When SrScIr4 in F-43m is calculated with r2SCAN meta-GGA, the E above hull is 112 meV/atom, the cohesive energy per atom is 6.22 eV per atom, the electronic density of states at the Fermi level N(EF) is 0.93 per eV per atom, the band value of the electronic specific heat coefficient is 13.14 mJ/(mol K²), the ρ_calc is 14.04 g/cm3 and the E_form (SOC) is -0.507 eV per atom.
We ran r2SCAN meta-GGA on the Ti-Ta-Nb compound TiTa₂Nb₂ in C2/m and found that its E above hull is 29 meV/atom, its cohesive energy per atom is 6.67 eV per atom, its electronic density of states at the Fermi level N(EF) is 1.55 per eV per atom, its band value of the electronic specific heat coefficient is 18.20 mJ/(mol K²), its ρ_calc is 11.09 g/cm3 and its E_form (SOC) is 0.020 eV per atom.
When the sodium palladium oxide Na₄Pd₂O in P4/nmm is calculated with PBEsol, harmonic, the top-to-bottom frequency ratio of the lowest-lying gap in the PBEsol phonon spectrum (1 when there is no gap) is 1, the PBEsol zero-point energy is 32.3 meV/atom and the vibrational entropy at 298 K (PBEsol) is 233.8 J/(mol K).
We ran r2SCAN meta-GGA on Tm(SeO3)F in P21/c and found that its entropy of lattice vibrations at 50 K is 10.8 J/(mol K), its entropy of lattice vibrations at 100 K is 37.2 J/(mol K), its entropy of lattice vibrations at 200 K is 90.6 J/(mol K), its entropy of lattice vibrations at 298 K is 133.2 J/(mol K), its entropy of lattice vibrations at 600 K is 223.8 J/(mol K) and its entropy of lattice vibrations at 1000 K is 297.0 J/(mol K).